Calculated properties

YAg2Si2 in I4/mmm
functional: DFT-HSE06
unit cell volume (Z = 2): 184.2 Å³

PtMn in R-3m
functional: DFT-PBEsol
remark: not the ground state; doubtful
unit cell volume (hexagonal axes, Z = 6): 154.8 Å³

Zn2SiO4-II
functional: DFT-r2SCAN
unit cell volume (Z = 4): 317.5 Å³

Ga2Te3 in Pnnm
functional: r2SCAN+rVV10
unit cell volume (Z = 4): 635.8 Å³

Ag2ZnSiS4 in Pc
functional: MACE-MPA-0 (machine-learned potential)
unit cell volume: 343.6 Å³
number of formula units Z: 2

GaAl3Sb2As2 in Pm
functional: DFT-PBEsol
unit cell volume: 206.9 Å³
number of formula units Z: 1

In6B in C2/m
functional: DFT-r2SCAN
unit cell volume (140 atoms): 3356 Å³

Ba2CuNiN2 in P-1
functional: DFT-r2SCAN
unit cell volume (Z = 3): 366.8 Å³

beta-Sn
functional: GFN1-xTB (tight binding)
unit cell volume (4 atoms): 88.95 Å³

B2 ScAg in Pm-3m
functional: DFT-PBE
unit cell volume: 40.62 Å³
number of formula units Z: 1
volume per atom: 20.31 Å³

CaGaN in P4/nmm
functional: DFT-PBE
unit cell volume: 97.50 Å³
number of atoms in the cell: 6

HfTi4Se10 in P-3m1
functional: rVV10
unit cell volume: 346.1 Å³
number of formula units Z: 1

double perovskite Ba2FeMoO6 in Fm-3m
functional: r2SCAN+U
unit cell volume (40 atoms): 538.8 Å³

Mn2P2O7 in P21/c
functional: DFT (LDA)
remark: not the ground state
unit cell volume: 239.6 Å³
number of formula units Z: 2

CaSnSe2 in R-3m
functional: DFT-r2SCAN
unit cell volume (hexagonal axes): 325.4 Å³
number of atoms in the cell: 12
volume per atom: 27.12 Å³

Ca2Lu6Hf2Te15 in P-1
functional: DFT-r2SCAN
unit cell volume (Z = 1): 836.3 Å³

SnSiO4 in Cmmm
functional: SCAN
unit cell volume: 118.0 Å³
number of formula units Z: 2

wurtzite-derived ZnSiN2
functional: r2SCAN+D3
unit cell volume: 162.7 Å³
number of formula units Z: 4
volume per atom: 10.17 Å³

CoZrRuO6 in P21/c
functional: r2SCAN+U
unit cell volume: 377.6 Å³
number of atoms in the cell: 36

HfTaZr in P3m1
functional: DFT-r2SCAN
remark: doubtful
unit cell volume (3 atoms): 63.02 Å³

Ni15PtGe4 in P4/mmm
functional: DFT-r2SCAN
unit cell volume (Z = 1): 224.4 Å³
volume per atom: 11.22 Å³

Ba4Zr2HfTiO12 in I4mm
functional: DFT-PBEsol
unit cell volume: 560.2 Å³
number of formula units Z: 2

beta-BeO
functional: MACE-MPA-0+D3(BJ) (machine-learned potential)
unit cell volume (Z = 4): 56.49 Å³

Ruddlesden-Popper Sr3Fe2O7
functional: DFT-r2SCAN
unit cell volume (24 atoms): 294.7 Å³
volume per atom: 12.28 Å³